Calculated properties

r2SCAN+rVV10 predicts that Fm-3m Co2FeGa(111) on P-3m1 HfS2(0001) (remark: this method failed a lab check: work of separation) has an ideal work of separation of 1.51 J m⁻².
r²SCAN gives tetragonal SrNiRuGa2 (I-4m2) a width of the hyperbolic region of 0.00 eV and an average interband ε₂ between 800 and 2500 nm of 37.
BEEF-vdW, on RPBE's structures predicts that the (0001) surface of Fe5Si3 (P63/mcm) has an O adsorption energy (BEEF-vdW) of -0.62 eV.
r²SCAN predicts that monoclinic Cd2P3Cl (C2/c) has a hole mass 4° off the c-axis of 0.41 m_0, a b-axis hole effective mass of 0.75 m_0 and a valence-band hole effective mass at an angle of 4° to the reciprocal axis a* of 0.78 m_0.